Sr2PdAuAs2 (P-6m2); r2SCAN meta-GGA; Sr 4d partial density of states at the Fermi level per eV per Sr atom 0.094; Pd 4d partial density of states at the Fermi level per eV per Pd atom 0.24; Au 5d partial density of states at the Fermi level per eV per Au atom 0.066; As 4s partial density of states at the Fermi level per eV per As atom 0.017; As 4p partial density of states at the Fermi level per eV per As atom 0.26
Y2RhSi3 (P6_3/mmc, hexagonal), (10-10)-oriented surface, terminated by 2 Y, with Y beneath; r2SCAN meta-GGA; work function Φ 2.75 eV
Y2Ni3PtGa2 (P3m1, trigonal); r2SCAN meta-GGA; width of the photon-energy range with hyperbolic dispersion 0.00 eV; average interband dielectric loss factor ε″ over the 800–2500 nm band 31
Rb3Fe2I8 (P1); r²SCAN+U+rVV10; energy above the convex hull 46 meV per atom; theoretical density 4.02 g/cc; heat of formation with spin-orbit effects included -0.944 eV atom⁻¹